{"formula": "Cs2BaCd2S4", "sg": "C2/m", "xc": "r2SCAN+rVV10", "mean Cs Bader volume [Å3]": 38.6, "mean Ba Bader volume [Å3]": 26.3, "mean Cd Bader volume [Å3]": 20.0, "mean S Bader volume [Å3]": 34.2}
{"formula": "trigonal Mg3Cu2Zn2P4", "sg": "P-3m1, trigonal", "xc": "r²SCAN", "shortest Cu–P distance [Å]": 2.26, "shortest Zn–P distance [Å]": 2.39, "shortest Mg–P distance [Å]": 2.76}
{"formula": "hexagonal Tb(10-10)/monoclinic TiS3(001) Schottky contact", "xc": "r2SCAN+rVV10 with HSE06 band edges", "remark": "this method failed a lab check: a barrier's change between two metals on one substrate; 4f levels left out", "n-type SBH [eV]": 0.03, "p-type SBH [eV]": 1.05}
{"formula": "La2Au3GaAl4", "sg": "P-4m2", "xc": "r²SCAN", "room-temperature resistivity [μΩ-cm]": 20}